Cd4SSeTe2 (Pm) | PBE+D3(BJ) | cell volume V 247.0 Å³ | number of formula units Z 1
AlB2P3 (P-6m2) | PBE+D3(BJ) | cell volume V (12 atoms) 184.3 Å³
Si2GeSn (P3m1) | PET-OMat-S (machine-learned potential) | cell volume V (8 atoms) 198.6 Å³ | volume per atom 24.82 Å³
Hg4CdSeS2Te2 (Cm) | PBEsol | cell volume V 586.9 Å³ | number of atoms in the cell 20
Co4RuZr5 (P4/mmm) | MACE-MPA-0 (machine-learned potential) | cell volume V 165.6 Å³ | number of formula units Z 1
InCo2Zn (P4/mmm) | SevenNet-0 (machine-learned potential) (remark: doubtful: it relaxed to a cell whose proportions differ from the given one's by over 8%) | cell volume V (4 atoms) 55.07 Å³
InScN2 (R-3m) | r2SCAN | cell volume V (hexagonal axes) 287.8 Å³ | number of formula units Z 6 | volume per atom 11.99 Å³
YKFr2Cl6 (Fm-3m) | PBEsol | cell volume V 1373 Å³ | number of atoms in the cell 40
BiSn5 (R-3m) | PBE | cell volume V (hexagonal axes, 18 atoms) 572.9 Å³
Ga3AgAs2Te2 (P-4m2) | LDA | cell volume V 203.6 Å³ | number of atoms in the cell 8
BeSiF6 (R-3) | r2SCAN | cell volume V (hexagonal axes) 219.6 Å³ | number of atoms in the cell 24 | volume per atom 9.150 Å³
NaI (Fm-3m) | LDA | cell volume V (8 atoms) 248.9 Å³ | volume per atom 31.11 Å³